r²SCAN+rVV10 predicts that Br₆KReTl (space group P3̄1c) has a K 3p PDOS per atom integrated over occupied states of 6.0, an occupied K 3p band centre relative to the VBM of -12.61 eV, a Tl 6s PDOS per atom integrated over occupied states of 2.0, an occupied Tl 6s band centre relative to the VBM of -3.88 eV, a Tl 6p PDOS per atom integrated over occupied states of 0.8 and a Re 5d PDOS per atom integrated over occupied states of 5.1.
DFT-r2SCAN predicts that KSi2O3N (space group P6322) has a N 2p PDOS per atom integrated over occupied states of 4.7 and an occupied N 2p band centre relative to the VBM of -1.83 eV.